Al5Pt2Ti (P2/m); DFT-r2SCAN; unit cell volume (Z = 1) 120.6 Å³
BaHfTe3 (Pnma); r2SCANh; unit-cell volume (20 atoms) 681.4 Å³; volume per atom 34.07 Å³
ClCsO6Pd (P312); DFT-PBEsol; cell volume 136.9 Å³; number of formula units Z 1; volume per atom 15.21 Å³
Li7W5O16 (Cm); DFT-r2SCAN; conventional cell volume (56 atoms) 595.3 Å³